Computed values

When alpha-VSr$_2$O$_4$ ((100) plane strained biaxially by -1.5%, remaining dimensions unchanged) is calculated with r2SCAN, the N(E) within ~0.2 eV of E$_F$ is 0.277 states/eV per atom, the spin polarisation of the electronic states near the Fermi level is 94.69 %, the maximum spin magnetic moment on a single atom is 0.983 μB, the strain energy is 7.094 meV per atom and the mean in-plane normal stress in the tension-positive convention is -5.626 GPa.

When NiCo$_5$Hf$_6$ (space group Immm) is calculated with r2SCAN, the DOS at the Fermi level is 0.52 per eV per atom.

When Mg3Pt2Zn4 (space group P-3m1) is calculated with r2SCAN, the spectral width of the indefinite-permittivity range is 0.00 eV and the avg. Im ε$_{inter}$ for λ from 800 to 2500 nm is 35.

When Zn$_3$Au$_6$Ni (space group P2$_1$/m) is calculated with r2SCAN, the density of states at the Fermi energy including spin-orbit interaction is 0.36 per eV per atom.

When UK$_4$O$_5$ (space group P-1) is calculated with r2SCAN, the bulk modulus divided by modulus of rigidity is 1.83, the longitudinal acoustic velocity is 4.14 km s⁻¹, the sound velocity v$_T$ (shear mode) is 2.33 km s⁻¹, the average speed of sound is 2.59 km s⁻¹, the characteristic Debye temperature Θ is 295 K and the minimum lattice contribution to the thermal conductivity is 0.71 W/(m·K).

When Ni$_2$WC$_8$N$_8$ (space group I4/mcm) is calculated with r2SCAN+SOC (remark: The undoped crystal's own electrons and holes change the coefficient by 10 μV/K or more up to 10¹⁸ per cm³ at 900 K, and the second set's often at heavier doping and lower temperature too. Those values hang on the gap, and on giving electrons and holes the same relaxation time. r2SCAN usually makes a gap too narrow), the undoped thermopower S at 600 K with relaxation time inversely proportional to the DOS is 602 μV K⁻¹ and the undoped thermopower S at 900 K with relaxation time inversely proportional to the DOS is 427 μV K⁻¹.

We ran HSE06+SOC on electrons in ordered CdTe$_{0.5}$S$_{0.5}$ (space group I-42d) and found that its peak thermoelectric power factor per relaxation time at room temperature is 1.4 ×10¹⁰ W/(m K² s), its peak thermoelectric power factor per relaxation time at 600 K is 3.9 ×10¹⁰ W/(m K² s) and its peak thermoelectric power factor per relaxation time at 900 K is 7.0 ×10¹⁰ W/(m K² s).

When an I4$_1$/a AgTcO$_4$(001)/F-43m BN(100) junction is calculated with r2SCAN+rVV10, the W$_{sep}$ is 4.04 J m⁻², the closest atomic contact across the interface is 1.45 angstrom and the dipole-induced potential shift at the interface is -2.82 eV.